MnPdTe2 (space group R3m) / r²SCAN+rVV10 / volume of the unit cell (hexagonal axes): 307.4 Å³ / number of formula units Z: 3 / volume per atom: 25.62 Å³